First-principles data

* rhombohedral BaZn₃V₂O₈(OH)₂ (R-3m, #166), vacant oxygen site (Va_O), site 18h at 0.16 0.84 0.56: DFT-HSE06 (remark: By its imaginary polar vibration the perfect crystal would distort at 0 K, and these numbers are for the undistorted form) transition level above valence band (+2/+1) 3.00 eV, transition level below conduction band (+2/+1) 1.66 eV
* tetragonal LaYZn₂As₂O₂ (P4mm, #99), lithium substitutional on zinc (LiZn): DFT-HSE06 transition level above valence band (0/-1) 0.01 eV, transition level below conduction band (0/-1) 1.56 eV
* tetragonal MgCdZn₂Se₄ (I-42m, #121), aluminum substitutional on magnesium (AlMg): r2SCAN+rVV10 with HSE06 band edges transition level above valence band (+1/0) 2.40 eV, transition level below conduction band (+1/0) 0.03 eV
* spinel zinc gallate, vacant gallium site (VGa): DFT-HSE06 transition level above valence band (-2/-3) 2.13 eV, transition level below conduction band (-2/-3) 2.27 eV
* chalcopyrite magnesium germanium arsenide, vacant arsenic site (VAs): DD-RSH-CAM transition level above valence band (0/-1) 0.78 eV, transition level below conduction band (0/-1) 0.94 eV
* rhombohedral CdIn₄As₄Se (R3m, #160), arsenic antisite on the selenium site (AsSe): DD-RSH-CAM transition level above valence band (0/-1) 0.04 eV, transition level below conduction band (0/-1) 0.49 eV
* monoclinic hafnium oxide, pair made of an yttrium substitutional on hafnium and an yttrium substitutional on hafnium (YHf–YHf): PBE0 transition level above valence band (0/-1) 1.04 eV, transition level above valence band (-1/-2) 1.18 eV
* Cu2InAlS4 (I-42m), Cu on In's site: r2SCAN with HSE06 band edges transition level above valence band (0/-1) 0.24 eV, transition level below conduction band (0/-1) 1.52 eV, transition level above valence band (-1/-2) 1.50 eV, transition level below conduction band (-1/-2) 0.26 eV
* clinopyroxene MgGeO3 (C2/c), Ge vacancy: DFT-HSE06 transition level above valence band (-3/-4) 3.82 eV, transition level below conduction band (-3/-4) 0.77 eV
* InGaZnO4 (P2/m), F on O's site next to Li on Zn's site, an ordered alloy: DFT-HSE06 transition level above valence band (+2/+1) 0.05 eV, transition level below conduction band (+2/+1) 2.93 eV, transition level above valence band (+1/0) 0.17 eV, transition level below conduction band (+1/0) 2.81 eV
* bixbyite In2O3 (Ia-3), C on O's site next to F on O's site: DFT-HSE06 transition level above valence band (+3/+1) 2.41 eV, transition level below conduction band (+3/+1) 0.19 eV, transition level above valence band (+1/-1) 2.53 eV, transition level below conduction band (+1/-1) 0.08 eV
* α-V2O5 (Pmmn), C on O's site, site 2a at 0.25 0.25 1.01: r2SCAN+rVV10 with HSE06 band edges (remark: further charges may be stable) transition level above valence band (+4/+3) 1.68 eV, transition level below conduction band (+4/+3) 1.59 eV
* monoclinic Sr₂(CN₂)Cl₂ (C2/m, #12), strontium self-interstitial (Srᵢ): DFT-HSE06 (remark: further charges may be stable) transition level above valence band (+2/0) 3.96 eV, transition level below conduction band (+2/0) 1.50 eV
* triclinic sodium metaphosphate (P-1, #2), vacant oxygen site (VO), site 2i at 0.13 0.73 0.51: DFT-HSE06 (remark: further charges may be stable) transition level above valence band (+2/0) 2.67 eV, transition level below conduction band (+2/0) 4.53 eV
* tetragonal Zn₃BeTe₄ (I-42m, #121), tellurium self-interstitial (Teᵢ): DFT-HSE06 transition level above valence band (+1/0) 0.34 eV, transition level below conduction band (+1/0) 2.45 eV, transition level above valence band (0/-2) 2.39 eV, transition level below conduction band (0/-2) 0.40 eV
* ordered Hf₀.₅Zr₀.₅O₂ (Pc, #7), pair made of a scandium substitutional on hafnium and a tantalum substitutional on hafnium (ScHf–TaHf), an ordered alloy: DFT-r2SCAN transition level above valence band (+1/0) -0.03 eV, transition level above valence band (0/-1) 4.10 eV